Lu2Zn2AsSbO2 in P4mm, tetragonal was studied in PET-MAD-S 1.6 (machine-learned potential), where its unit cell volume (8 atoms) equals 140.9 Å³.
Within r2SCAN, Bi6TeO12 in R-3 is found to have a unit cell volume (hexagonal axes) of 887.0 Å³ and a number of atoms in the cell of 57.
InGa2P3 in Imm2, orthorhombic was studied in PBEsol, where its unit cell volume equals 260.6 Å³, its number of formula units Z equals 2 and its volume per atom equals 21.72 Å³.
Cu2ZnGeTe2S2 in Fmm2, orthorhombic was studied in BEEF-vdW, where its unit cell volume equals 767.4 Å³, its number of atoms in the cell equals 32 and its volume per atom equals 23.98 Å³.
Within TPSS, B1 InN is found to have a unit cell volume (Z = 4) of 102.9 Å³ and a volume per atom of 12.87 Å³.
Within PET-OMat-S (machine-learned potential), ScTlSe2 in R-3m, rhombohedral is found to have a unit cell volume (hexagonal axes, Z = 3) of 319.1 Å³ and a volume per atom of 26.59 Å³.
Within HSEsol, BaAg2Te2 in I4/mmm, tetragonal is found to have a unit cell volume of 282.3 Å³, a number of formula units Z of 2 and a volume per atom of 28.23 Å³.
Within HSE06, Pb5MgSeTe5 in P3m1, trigonal is found to have a unit cell volume of 385.9 Å³, a number of atoms in the cell of 12 and a volume per atom of 32.16 Å³.
Mg2AsCl in R3m, rhombohedral was studied in SevenNet-l3i5 (machine-learned potential) (remark: doubtful: it relaxed to a cell whose proportions differ from the given one's by over 8%), where its unit cell volume (hexagonal axes, Z = 3) equals 316.4 Å³.
C8H7N9O8 in P-1 was studied in r2SCAN+rVV10, where its unit cell volume (Z = 2) equals 647.0 Å³.
Ca4Ir2TiPtN4 in Fmmm, orthorhombic was studied in r2SCAN, where its unit cell volume (48 atoms) equals 783.3 Å³.
Mo4Se2STe5 in Cm, monoclinic was studied in rev-vdW-DF2, where its unit cell volume equals 561.1 Å³ and its number of formula units Z equals 2.